r2SCAN predicts that Y5Ir4Zn in P4/mmm has a max. atomic-sphere spin moment ms of 0.23 μ_B.